Computed values

Calculations on Ta$_{6}$AlSn (Pm$\bar{3}$) with GGA-PBEsol yield a conventional cell volume (8 atoms) of 141.3 Å³.
With GGA-PBEsol, we obtain for Fe$_{4}$RhCo$_{3}$ (P4/mmm) a unit-cell volume (Z = 1) of 92.30 Å³ and a volume per atom of 11.54 Å³.
With GGA-PBEsol, we obtain for CeSn$_{3}$ (Pm$\bar{3}$m) a unit cell volume (4 atoms) of 100.0 Å³ and a volume per atom of 25.00 Å³.
Calculations on fluorite-type PtIn$_{2}$ with GGA-PBEsol yield a cell volume of 258.9 Å³, a number of atoms in the cell of 12 and a volume per atom of 21.58 Å³.
Calculations on chalcopyrite CdGeP$_{2}$ with optB88-vdW yield a cell volume V of 375.9 Å³ and a number of atoms in the cell of 16.
Calculations on cubic Laves phase LaAl2 (Fd-3m) with GGA-PBEsol yield a unit cell volume of 523.7 Å³ and a number of formula units Z of 8.
With PET-OMat-S+D3(BJ) (machine-learned potential), we obtain for Cs$_{2}$AuAs (Cmcm) a unit cell volume of 574.0 Å³ and a number of formula units Z of 4.
With r2SCAN+rVV10, we obtain for CdZn$_{3}$S$_{4}$ (R3m) a conventional cell volume (hexagonal axes) of 495.8 Å³ and a number of formula units Z of 3.
With MACE-MPA-0+D3(BJ) (machine-learned potential), we obtain for Li$_{2}$H$_{6}$PtO$_{6}$ (P$\bar{3}$) a cell volume of 111.6 Å³, a number of atoms in the cell of 15 and a volume per atom of 7.437 Å³.
Calculations on Sr$_{8}$La$_{3}$Ru$_{3}$O$_{21}$ (P1) with r²SCAN yield a unit-cell volume of 522.2 Å³ and a number of atoms in the cell of 35.
With r2SCAN+rVV10, we obtain for NaTlCaCl6 (P-31c) a cell volume V (Z = 2) of 479.7 Å³ and a volume per atom of 26.65 Å³.
Calculations on Sb$_{4}$S$_{3}$SeTe$_{2}$ (R3m) with r2SCAN+rVV10 yield a unit cell volume (hexagonal axes) of 820.6 Å³ and a number of formula units Z of 3.
Calculations on LaBi$_{5}$O$_{9}$ (Cm) with r2SCAN+rVV10 yield a unit cell volume (30 atoms) of 495.9 Å³ and a volume per atom of 16.53 Å³.
With SevenNet-0 (machine-learned potential), we obtain for KBiO2 (R-3m) a cell volume (hexagonal axes, 12 atoms) of 216.3 Å³.
With HISS+SOC, we obtain for Ag6As2O6SeS (R3) a volume of the conventional unit cell (hexagonal axes, 48 atoms) of 861.6 Å³.
Calculations on YScGa6 (P4/mmm) with PET-MAD-S 1.6 (machine-learned potential) yield a conventional cell volume (Z = 1) of 144.9 Å³.
With MACE-MPA-0 (machine-learned potential), we obtain for Ga$_{2}$Al$_{2}$TeS$_{3}$Se$_{2}$ (P1) a unit-cell volume of 258.0 Å³ and a number of formula units Z of 1.
Calculations on Rh$_{3}$Co$_{4}$Ag (Pmm2) with GGA-PBEsol yield a unit cell volume of 100.1 Å³, a number of formula units Z of 1 and a volume per atom of 12.52 Å³.
Calculations on ZrPd$_{5}$Pt$_{2}$ (Pbam) with r²SCAN yield a unit cell volume (Z = 2) of 249.4 Å³ and a volume per atom of 15.59 Å³.
Calculations on CaMg$_{3}$Rh$_{2}$ (P6/mmm) with r²SCAN yield a volume of the conventional unit cell of 357.7 Å³ and a number of formula units Z of 3.
Calculations on AgTaO$_{3}$ (R$\bar{3}$c) with CHGNet 0.3.0 (machine-learned potential) yield a volume of the conventional unit cell (hexagonal axes, 30 atoms) of 374.3 Å³.
Calculations on rock-salt PbSe (Fm-3m) with MACE-MPA-0 (machine-learned potential) yield a unit cell volume (8 atoms) of 241.7 Å³.
Calculations on rock-salt InP (Fm-3m) with HSE12s yield a unit cell volume of 163.8 Å³, a number of atoms in the cell of 8 and a volume per atom of 20.47 Å³.
With r²SCAN, we obtain for Co$_{4}$GeSi$_{3}$ (R3) a volume of the unit cell (hexagonal axes) of 261.3 Å³, a number of formula units Z of 3 and a volume per atom of 10.89 Å³.